Simulation summary

| Compound | Space group | Case | Method | Result |
|---|---|---|---|---|
| Pr3CBr5 | P-1, No. 2 | neutral vacant Pr site, under Pr-rich conditions, 2i site with fractional coordinates 0.11, 0.54, 0.26 | r2SCAN+rVV10 | defect formation energy 2.07 eV |
| Ga3RhCa4 | Pmm2, No. 25 | - | r2SCAN meta-GGA | longest distance from Ca to its first shell of neighbours 3.323 Å |
| Bi2ScO4Cl | P4/mmm | - | r2SCAN meta-GGA | field gradient Vzz (Cl) 2.01 ×10²¹ V/m²; field gradient's asymmetry (Cl) 0.00; quadrupole coupling size (Cl) 3.97 MHz; highest NQR line (Cl) 1.98 MHz |
| Ga3AsTe3 | Pmn21, No. 31 | - | r2SCAN+rVV10 | calculated least direct gap slope with log volume -3.54 eV; hydrostatic bulk modulus 40.4 GPa |